DFT results

Ca2Pt4Al3 intermetallic (No. 64) was studied in DFT-r2SCAN, where its cell volume equals 640.8 Å³ and its number of atoms in the cell equals 36.

Within r²SCAN+D3(BJ)-ATM, francium yttrium indium iodide (Fr2YInI6) (No. 225) is found to have a cell volume of 1990 Å³ and a number of atoms in the cell of 40.